DFT (r2SCAN) run on V₃OsN (#221) finished: unit-cell volume (5 atoms) = 59.15 Å³
PBE+D3(BJ) run on In₂TeSe (#8) finished: volume of the conventional unit cell = 777.1 Å³, number of atoms in the cell = 24
HSEsol run on RaAu2I6 (I4/mmm) (remark: doubtful: the cell's symmetry or starting geometry may have kept it from a lower structure) finished: cell volume V (18 atoms) = 661.1 Å³
DFT (r2SCAN) run on Fe₃Pt₄Ni₂ (#12) finished: conventional cell volume = 241.3 Å³, number of atoms in the cell = 18
PET-OMat-S (machine-learned potential) run on ScGaN₂ (#166) finished: unit cell volume (hexagonal axes, 12 atoms) = 128.0 Å³
DFT (PBEsol) run on Hf5TaC4 (P-3m1) finished: unit cell volume = 145.0 Å³, number of atoms in the cell = 10, volume per atom = 14.50 Å³
DFT (r2SCAN) run on LiSi₂BO₆ (#5) finished: conventional cell volume (40 atoms) = 424.4 Å³
DFT (r2SCAN) run on TbCo₂In (#51) finished: volume of the unit cell = 145.2 Å³, number of formula units Z = 2, volume per atom = 18.15 Å³
GFN1-xTB (tight binding) run on In₆P₅As (#21) finished: cell volume = 643.9 Å³, number of formula units Z = 2
PBE+U run on calcium manganese pyrophosphate (CaMnP₂O₇) (#2) finished: unit-cell volume = 272.8 Å³, number of formula units Z = 2
DFT (LDA) run on RhCd₃Cu₄ (#139) finished: unit cell volume = 224.8 Å³, number of formula units Z = 2
WC run on MgY₂HfO₆ (#146) finished: conventional cell volume (hexagonal axes, 30 atoms) = 377.4 Å³